First-principles data

Calculations on tetragonal Cl4Cs2I2Pd (I4/mmm, #139) with DFT-HSE06 yield a computed E_gap of 1.52 eV.
With DFT-r2SCAN, we obtain for orthorhombic Cu2InMg6 (Immm, #71) a rigidity modulus of 24 GPa and an E-modulus of 61 GPa.
With DFT-r2SCAN, we obtain for cubic Al4LaY (F-43m, #216) (lattice parameters set to YScAl4 values) a lowest zone-center optical phonon frequency (negative if imaginary) of 152.4 cm^-1.
With DFT-r2SCAN, we obtain for monoclinic IrLi3O4 (C2/m, #12) an electron DOS effective mass of 14 m0, an effective DOS N_c (T = 300 K) of 1.4e+21 cm⁻³, a separation between the lowest conduction band and the next one of the same spin of 0.05 eV, a hole effective mass of 12 m0, a valence-band density-of-states effective mass of 15 m0 and a valence-band effective DOS at 300 K of 1.4e+21 cm⁻³.
Calculations on orthorhombic Er2Pt (Pnma, #62) with DFT-r2SCAN yield an elastic tensor component C11 of 109 GPa, an elastic tensor component C12 of 57.6 GPa, an elastic tensor component C13 of 59.4 GPa, an elastic tensor component C22 of 127 GPa, an elastic tensor component C23 of 65.5 GPa and an elastic tensor component C33 of 126 GPa.
With r²SCAN + spin-orbit coupling, we obtain for Pb4I3Br5 (P3m1) a magnitude of the valence-band spin splitting of 45 meV, a spin-splitting parameter α of the valence band of 0.42 eV Å and a conduction-band spin splitting of 0.00 meV.
With DFT-HSE06, we obtain for monoclinic MoO2Sc (C2/c, #15) a largest sphere-integrated Mo moment magnitude of 1.91 μB.
With DFT-PBEsol, we obtain for rhombohedral C5Si4V (R3m, #160) (lattice parameters set to HfSi4C5 values) a magnetization M of 0.09 Bohr magnetons per atom.
With DFT-r2SCAN, we obtain for monoclinic BiSn2Ti8 (C2/m, #12) an elastic tensor component C11 of 164 GPa, an elastic tensor component C12 of 66.8 GPa, an elastic tensor component C13 of 50.0 GPa, an elastic tensor component C22 of 175 GPa, an elastic tensor component C23 of 75.8 GPa and an elastic tensor component C33 of 215 GPa.
With r²SCAN+rVV10 with HSE06 band edges, we obtain for P63/mmc LiO(11-20) on F-43m ZnTe(110) a VBO (LiO − ZnTe) of -2.39 eV and a CBO (LiO − ZnTe) of -0.0657 eV.
With DFT-r2SCAN, we obtain for tetragonal F2O2Ru (P41212, #92) a reflectivity for light of wavelength 450 nm of 35 %, a reflectivity for light of wavelength 550 nm of 34 %, a reflectivity for light of wavelength 633 nm of 30 % and a reflectivity for light of wavelength 650 nm of 32 %.
Calculations on F on O's site in BaAgP3O9 (P212121) (site 4a at 0.12 0.8 0.89, in the growth that favours it most) with r²SCAN with HSE06 band edges yield a defect formation energy E^f for a mid-gap Fermi level of 1.90 eV.
With DFT-r2SCAN, we obtain for trigonal CdO4Zn3 (P3m1, #156) a c_v at 298 K of 0.438 kJ/(kg K).
With DFT-r2SCAN, we obtain for monoclinic Co3Ir4Rh2 (C2/m, #12) a ⟨q_Bader⟩(Co) of 0.43 e, a ⟨q_Bader⟩(Rh) of -0.04 e and a ⟨q_Bader⟩(Ir) of -0.30 e.
With DFT-r2SCAN, we obtain for tetragonal Ba2Ga5Ru2 (P4/mmm, #123) a mean atomic volume of 26.1 A^3/atom.
Calculations on the (10-1) surface of Sr2HoRuO6 (P21/c) (ending in O over O and O, from the bulk band edges) with DFT-HSE06 (remark: 4f levels left out) yield a surface electron affinity (EA) of 4.01 eV.
Calculations on MgCo5Zn7 (Imm2) with DFT-r2SCAN yield a mean atomic volume of 13.4 A^3/atom.
Calculations on monoclinic Ba2GaO5Y (P21/c, #14) with DFT-r2SCAN yield a computed E_gap of 4.27 eV.
Calculations on the (010) surface of Ca2VO4 (Pbam) (ending in CaO over O, from the bulk band edges) with DFT-HSE06 yield a surface ionization potential of 4.34 eV.
With DFT-r2SCAN, we obtain for tetragonal GeSiW (P4/nmm, #129) a magnetization M of 0.00 Bohr magnetons per atom.
Calculations on triclinic C11H12N4 (P-1, #2) with r²SCAN+rVV10 yield an elastic tensor component C45 of -1.5 GPa, an elastic tensor component C46 of -0.9 GPa and an elastic tensor component C56 of 1.7 GPa.
With DFT-r2SCAN, we obtain for CaNpTiO6 (P-31c) an energy separation to the next valence band of the same spin of 0.00 eV and a ΔE to VB top of opposite spin of 0.70 eV.
Calculations on SnB4O7 (Pmn21) with r²SCAN shifted to the HSE06 gap yield a threshold energy for direct absorption of 1 per micrometer of 5.46 eV, a computed absorption edge offset above E_g of 0.66 eV, a threshold energy for direct absorption of 10 per micrometer of 5.83 eV, a direct contribution to the absorption coefficient at 589 nm of 0.00 per μm and a maximum theoretical PV efficiency for a 0.5-micrometer-thick absorber (direct absorption only) of 0.0 %.
With SevenNet-l3i5 (machine-learned potential), we obtain for a Fe substitutional on In (FeIn) (site 1 of 8) in monoclinic AsIn2P (Cm, #8) (1/16 substitution) a substitution energy E_sub of 1.14 eV.